DFT results

formula, space group, case, theory, result
orthorhombic ordered Mo0.25W0.75Au2, Imm2, -, r2SCAN, heat of formation 0.4 eV/atom
rhombohedral rubidium cadmium tin bromide Rb2CdSnBr6, R-3, -, r2SCAN+rVV10, calculated band gap 1.9 eV
monoclinic Y2Ag2In3 intermetallic, C2/m, -, r2SCAN, stiffness coefficient c11 107 GPa; stiffness coefficient c12 57.0 GPa; stiffness coefficient c13 47.8 GPa; stiffness coefficient c22 112 GPa; stiffness coefficient c23 65.1 GPa; stiffness coefficient c33 117 GPa
monoclinic USeO5, P21/m, "free-standing 2D crystal, 1-layer", r2SCAN+D3(BJ), cleavage energy 0.4 J/m2
BeGeP2, I-42d, P vacancy, r2SCAN with HSE06 band edges, "ZPL (e⁻ capture at q = +1) 1.07 eV; reorganization energy for electron capture by the q = +1 defect 0.23 eV; average phonon energy for electron capture in charge state +1 34 meV; HR factor S, lower limit (e⁻ capture, charge state +1) 6.8; classical barrier for nonradiative electron capture in the +1 charge state 0.78 eV; emission maximum assuming radiative electron capture by a center of charge +1 0.85 eV"
tetragonal GaAlTeO6, P42nm, 600 K, r2SCAN, median phonon MFP for thermal transport 33 nm; median vg (heat carriers) 4.4 km/s; median lifetime of the phonons responsible for heat conduction 6.1 ps
Co2NiGe, P4/mmm, -, r2SCAN, "ħω_p 2.76 eV; root mean square (RMS) electron velocity on the Fermi surface 3.21 ×10⁵ m/s; bulk resistivity × electron mean free path 22.1 ×10⁻¹⁶ Ω m²; smallest principal plasma frequency 2.58 eV; ωp,max 3.10 eV; ρλ product along the best axis 19.2 ×10⁻¹⁶ Ω m²"
tetragonal ScPd9Bi2 intermetallic, P4/mmm, -, r2SCAN, average net Bader charge per Sc atom 1.68 e; average net Bader charge per Pd atom -0.34 e; average net Bader charge per Bi atom 0.67 e
triclinic ordered BaGaTa0.5Nb0.5O5, P-1, -, HSE06, calculated band gap 4.7 eV
monoclinic MnF3·3H2O, P21/c, -, r2SCAN+U+rVV10, volume magnetization μ0M 0.39 T
orthorhombic Co5Al3 intermetallic, Cmmm, -, r2SCAN, Co–Co nearest-neighbor distance 2.43 angstrom; NN Co–Al separation 2.44 angstrom
Pb2SnO4, P42/mbc, -, r2SCAN, heat of formation -1.5 eV/atom
orthorhombic lanthanum yttrium germanide La3YGe2, Immm, -, r2SCAN, shear modulus of elasticity 30.3 GPa; E 76.7 GPa; Poisson's ratio 0.26; ρ 6.08 g/cm³; bulk modulus under hydrostatic loading 53.6 GPa; universal anisotropy 0.24
monoclinic vanadium tin tantalum selenide VSn2TaSe8, P2/m, -, r2SCAN+D3(BJ), net magnetization 0.1 μB/atom
orthorhombic barium palladium oxide Ba2PdO3, Immm, -, r2SCAN, per cent change in a-axis length for a unit-cell volume change of 1 per cent 0.47; percent change in lattice parameter b per 1% change in volume 0.24; percent expansion of the c axis for 1% volume expansion 0.28
orthorhombic lithium thallium silver telluride LiTl2AgTe2, Ibam, -, r2SCAN+rVV10, V/N 28 A^3/atom
tetragonal GdBi2O4Cl, P4/mmm, -, r2SCAN shifted to the HSE06 gap, ordinary-ray index of refraction at a wavelength of 589 nm 2.30; refractive index along the c axis at 589 nm 2.21
triclinic bismuth gold bromide BiAuBr6, P-1, -, r2SCAN+rVV10, heat of formation -0.5 eV/atom
cubic ScNiBi(110) with a cubic Cs2SnCl6(110) overlayer, -, -, r2SCAN+rVV10 with HSE06 band edges, valence band step from ScNiBi to Cs2SnCl6 -3.27 eV; conduction band step from ScNiBi to Cs2SnCl6 0.44 eV
hexagonal ordered Ti2CS0.5Se0.5, P-6m2, -, HSE03+SOC, calculated band gap 0.0 eV
rhombohedral lanthanum rhodium iridium nitride La6RhIr2N, R3, -, r2SCAN, (ρλ)_max (worst transport axis) 141 ×10⁻¹⁶ Ω m²
monoclinic barium phosphide BaP3, C2/m, "Ge atom occupying a P lattice site, most favourable growth environment for this defect, position 4i, (x, y, z) = (0.41, 0, 0.02)", r2SCAN+rVV10 with HSE06 band edges, formation energy for EF in the middle of the band gap 0.81 eV
trigonal lead scandium indium bromide PbScInBr6, P312, -, r2SCAN+rVV10 shifted to the HSE06 gap, ordinary-ray index of refraction at a wavelength of 589 nm 2.21; refractive index along the c axis at 589 nm 2.15
anti-Ruddlesden–Popper Ca4As2O (1 0 1) surface, -, "terminated by a half-occupied layer of CaO, with Ca beneath, from the bulk band edges", HSE06, E_vac − E_CBM 1.0 eV